{"compound": "Be2AlGaSi2N6", "space_group": "P1", "method": "SevenNet-l3i5 (machine-learned potential)", "volume of the unit cell [Å³]": 112.1, "number of formula units Z": 1, "volume per atom [Å³]": 9.344}
{"compound": "ordered In0.2Ga0.8Sb", "space_group": "Imm2", "method": "r²SCAN", "unit cell volume (20 atoms) [Å³]": 601.0}
{"compound": "SrCaPI", "space_group": "Pmm2", "method": "MACE-MPA-0 (machine-learned potential)", "conventional cell volume [Å³]": 172.5, "number of formula units Z": 1, "volume per atom [Å³]": 43.13}
{"compound": "Li8Se3SO16", "space_group": "P2", "method": "LDA", "unit-cell volume [Å³]": 310.6, "number of atoms in the cell": 28}